Simulation summary

According to DFT (r2SCAN), cubic Ca<sub>4</sub>HfC<sub>9</sub> (space group Im-3m, #229) has a unit cell volume of 385.8 Å³ and a number of atoms in the cell of 28. According to r2SCAN+SOC, rhombohedral BaPdCdGa (space group R3m, #160) has a unit cell volume (hexagonal axes, Z = 3) of 317.9 Å³. At the DFT-LDA level, monoclinic Ca<sub>4</sub>SeSF<sub>4</sub> (space group C2/m, #12) shows a unit cell volume of 339.8 Å³ and a number of atoms in the cell of 20. According to r2SCANh, orthorhombic BaBiSe<sub>3</sub> (space group P2<sub>1</sub>2<sub>1</sub>2<sub>1</sub>, #19) has a unit cell volume of 1254 Å³ and a number of atoms in the cell of 40. According to r2SCAN+rVV10, trigonal Ca<sub>2</sub>Y<sub>2</sub>Te<sub>5</sub> (space group P-3m1, #164) has a unit cell volume (Z = 1) of 300.8 Å³. According to DFT (PBEsol), KScO2 (space group P63/mmc) has a unit cell volume (8 atoms) of 107.8 Å³ and a volume per atom of 13.48 Å³. At the vdW-DF2 level, rhombohedral In<sub>2</sub>Ni<sub>3</sub>As (space group R-3m, #166) shows a unit cell volume (hexagonal axes, Z = 3) of 310.0 Å³. According to hybrid DFT (HSE06), trigonal SrAs<sub>2</sub>O<sub>6</sub> (space group P-31m, #162) has a unit cell volume of 111.6 Å³ and a number of formula units Z of 1. At the DFT (PBEsol) level, tetragonal AlRu (space group P4/mmm, #123) shows a unit cell volume (2 atoms) of 26.36 Å³. At the HISS level, monoclinic RbSnInBr<sub>4</sub>Cl<sub>2</sub> (space group C2, #5) shows a unit cell volume (Z = 2) of 675.1 Å³ and a volume per atom of 37.51 Å³. According to DFT (r2SCAN), trigonal NiCuAg<sub>3</sub> (space group P-3, #147) has a unit cell volume (Z = 16) of 1182 Å³. At the DFT (PBE) level, orthorhombic Er<sub>3</sub>Mn<sub>11</sub>C<sub>4</sub> (space group Cmmm, #65) shows a unit cell volume of 437.8 Å³ and a number of atoms in the cell of 36. According to DFT (r2SCAN), hexagonal SrNiP (space group P-6m2, #187) has a unit cell volume (3 atoms) of 59.49 Å³. According to r2SCAN+U, triclinic Sr<sub>2</sub>YCoO<sub>5</sub> (space group P1, #1) has a unit cell volume of 711.2 Å³, a number of formula units Z of 6 and a volume per atom of 13.17 Å³. According to PBE+D3(BJ), tetragonal In<sub>2</sub>AsP (space group P-4m2, #115) has a unit cell volume of 108.0 Å³, a number of formula units Z of 1 and a volume per atom of 27.01 Å³. According to PET-OMat-S (machine-learned potential), trigonal BaPb<sub>2</sub>S<sub>3</sub> (space group P-3m1, #164) has a unit cell volume (6 atoms) of 175.4 Å³ and a volume per atom of 29.23 Å³.